DFT results

We ran r2SCAN shifted to the HSE06 gap on CuCrSnS<sub>4</sub> (space group Imma) and found that its refractive index at long wavelengths is 3.02, its electronic permittivity is 9.15, its refractive index at 589 nm is 3.55, its birefringence at long wavelengths is 0.061, its birefringence at 589 nm is 0.223 and its onset of direct absorption at 1 per μm is 1.45 eV.
When SrRuCoAs2 (space group I-4m2) is calculated with HSE06, the density of states within about 0.4 eV of the Fermi level is 0.288 states/eV per atom.